Computed values

Crystal	Space group	Theory	Remark	Result
TiRhPt4	C2/m	r2SCAN	-	single-crystal elastic constant C46 -28.4 GPa
YCuZnAl₂	I4mm, tetragonal	r2SCAN	-	single-crystal elastic constant C11 178 GPa; single-crystal elastic constant C12 35.6 GPa; single-crystal elastic constant C13 72.7 GPa; single-crystal elastic constant C33 148 GPa; single-crystal elastic constant C44 64.4 GPa; single-crystal elastic constant C66 58.9 GPa
Ca₄N₂HBr	R3̄m, rhombohedral	r2SCAN	-	single-crystal elastic constant C11 136 GPa; single-crystal elastic constant C12 36.9 GPa; single-crystal elastic constant C13 23.8 GPa; single-crystal elastic constant C33 90.0 GPa; single-crystal elastic constant C44 32.3 GPa; single-crystal elastic constant C14 1.4 GPa
C₂₂H₃₂S₄	P1̄, triclinic	r2SCAN+rVV10	-	single-crystal elastic constant C44 4.6 GPa; single-crystal elastic constant C55 12.5 GPa; single-crystal elastic constant C66 4.8 GPa; single-crystal elastic constant C14 0.0 GPa; single-crystal elastic constant C15 4.3 GPa; single-crystal elastic constant C16 1.6 GPa
SrBi₇Ti₆O₂₄	P1, triclinic	r2SCAN	-	single-crystal elastic constant C11 219 GPa; single-crystal elastic constant C12 29.6 GPa; single-crystal elastic constant C13 68.2 GPa; single-crystal elastic constant C22 178 GPa; single-crystal elastic constant C23 55.3 GPa; single-crystal elastic constant C33 110 GPa
Ta2CrMn8Al	Cm	r2SCAN	-	single-crystal elastic constant C44 78.6 GPa; single-crystal elastic constant C55 77.2 GPa; single-crystal elastic constant C66 93.5 GPa; single-crystal elastic constant C15 5.9 GPa; single-crystal elastic constant C25 -0.3 GPa; single-crystal elastic constant C35 -0.7 GPa
cubic dizirconium carbide	-	r2SCAN	-	single-crystal elastic constant C11 189 GPa; single-crystal elastic constant C12 106 GPa; single-crystal elastic constant C44 105 GPa
Ag6S2F3	P-1	r2SCAN	-	single-crystal elastic constant C44 2.7 GPa; single-crystal elastic constant C55 11.8 GPa; single-crystal elastic constant C66 8.1 GPa; single-crystal elastic constant C14 -4.7 GPa; single-crystal elastic constant C15 -12.0 GPa; single-crystal elastic constant C16 -6.1 GPa
La₄Ge₃Si	Pmm2, orthorhombic	r2SCAN	-	single-crystal elastic constant C11 117 GPa; single-crystal elastic constant C12 49.9 GPa; single-crystal elastic constant C13 27.5 GPa; single-crystal elastic constant C22 117 GPa; single-crystal elastic constant C23 46.5 GPa; single-crystal elastic constant C33 129 GPa
WCr₃	Fm3̄m, cubic	r2SCAN	-	single-crystal elastic constant C11 398 GPa; single-crystal elastic constant C12 61.3 GPa; single-crystal elastic constant C44 111 GPa
Ni2CoV3(PO4)6	P1	r2SCAN+U	-	single-crystal elastic constant C11 206 GPa; single-crystal elastic constant C12 109 GPa; single-crystal elastic constant C13 106 GPa; single-crystal elastic constant C22 223 GPa; single-crystal elastic constant C23 112 GPa; single-crystal elastic constant C33 235 GPa
Mg₃Cu₂Ga₄	C2/m, monoclinic	r2SCAN	-	single-crystal elastic constant C44 34.8 GPa; single-crystal elastic constant C55 43.2 GPa; single-crystal elastic constant C66 39.0 GPa; single-crystal elastic constant C15 -16.1 GPa; single-crystal elastic constant C25 -10.1 GPa; single-crystal elastic constant C35 -15.2 GPa
WIr₅Al₄	P4/mmm, tetragonal	r2SCAN	-	single-crystal elastic constant C11 500 GPa; single-crystal elastic constant C12 141 GPa; single-crystal elastic constant C13 203 GPa; single-crystal elastic constant C33 369 GPa; single-crystal elastic constant C44 173 GPa; single-crystal elastic constant C66 150 GPa
Y₆InAl	P4/mmm, tetragonal	r2SCAN	-	single-crystal elastic constant C11 85.1 GPa; single-crystal elastic constant C12 31.1 GPa; single-crystal elastic constant C13 31.0 GPa; single-crystal elastic constant C33 85.7 GPa; single-crystal elastic constant C44 35.3 GPa; single-crystal elastic constant C66 34.9 GPa
CaLaPd₁₀	Pmmm, orthorhombic	r2SCAN	-	single-crystal elastic constant C44 44.7 GPa; single-crystal elastic constant C55 50.6 GPa; single-crystal elastic constant C66 50.7 GPa
C₁₆H₁₄CdN₆S₄	P1̄, triclinic	r2SCAN+rVV10	-	single-crystal elastic constant C24 -4.5 GPa; single-crystal elastic constant C25 4.1 GPa; single-crystal elastic constant C26 -0.1 GPa; single-crystal elastic constant C34 -3.0 GPa; single-crystal elastic constant C35 -1.0 GPa; single-crystal elastic constant C36 -5.1 GPa
CaLaAgTe₃	P2₁/m, monoclinic	r2SCAN+rVV10	-	single-crystal elastic constant C46 -1.9 GPa
ZrSiAs	Pnma, orthorhombic	r2SCAN	elastically unstable	single-crystal elastic constant C44 58.1 GPa; single-crystal elastic constant C55 60.6 GPa; single-crystal elastic constant C66 -20.9 GPa
C₈H₆Cl₂HgN₄	P2/c, monoclinic	r2SCAN+rVV10	-	single-crystal elastic constant C44 4.0 GPa; single-crystal elastic constant C55 14.9 GPa; single-crystal elastic constant C66 2.6 GPa; single-crystal elastic constant C15 5.9 GPa; single-crystal elastic constant C25 1.1 GPa; single-crystal elastic constant C35 2.1 GPa
Y₆Al₂SiS₁₄	P3, trigonal	r2SCAN	-	single-crystal elastic constant C11 124 GPa; single-crystal elastic constant C12 38.7 GPa; single-crystal elastic constant C13 55.0 GPa; single-crystal elastic constant C33 73.2 GPa; single-crystal elastic constant C44 40.7 GPa; single-crystal elastic constant C14 4.1 GPa
MoPd₄Au	Pmmm, orthorhombic	r2SCAN	-	single-crystal elastic constant C44 96.4 GPa; single-crystal elastic constant C55 44.4 GPa; single-crystal elastic constant C66 101 GPa
CaAsS3	P21/c	r2SCAN	-	single-crystal elastic constant C44 20.3 GPa; single-crystal elastic constant C55 17.1 GPa; single-crystal elastic constant C66 20.8 GPa; single-crystal elastic constant C15 1.0 GPa; single-crystal elastic constant C25 -2.5 GPa; single-crystal elastic constant C35 4.3 GPa
BaAuInGa₂	Imm2, orthorhombic	r2SCAN	-	single-crystal elastic constant C44 32.7 GPa; single-crystal elastic constant C55 38.1 GPa; single-crystal elastic constant C66 28.0 GPa
CaZn2Al6	P4/mmm	r2SCAN	-	single-crystal elastic constant C11 116 GPa; single-crystal elastic constant C12 60.2 GPa; single-crystal elastic constant C13 48.2 GPa; single-crystal elastic constant C33 145 GPa; single-crystal elastic constant C44 31.3 GPa; single-crystal elastic constant C66 42.3 GPa